In5Ti2Hf5 (space group #12)
functional: r²SCAN
electronic density of states at the Fermi level N(EF): 0.48 per eV per atom

GaNi9Co2 (space group #123)
functional: r²SCAN
electronic density of states at the Fermi level N(EF): 0.73 per eV per atom

Sc4C2Bi (space group #166)
functional: r²SCAN
electronic density of states at the Fermi level N(EF): 0.30 per eV per atom

Ga4Ir5Sr2 (space group #69)
functional: r²SCAN
electronic density of states at the Fermi level N(EF): 0.57 per eV per atom